DFT results

cubic Ti8C7N in Fm-3m / r2SCAN meta-GGA / density: 4.97 g cm⁻³ / energy above the lowest-energy combination of other phases: -4 meV per atom / E_coh per atom: 7.10 eV/atom / N(E_F): 0.16 per eV per atom
LiNbO3-type ZnSnO3 in R3c / r2SCAN meta-GGA / density: 6.84 g cm⁻³ / energy above the lowest-energy combination of other phases: 32 meV per atom / E_coh per atom: 4.36 eV/atom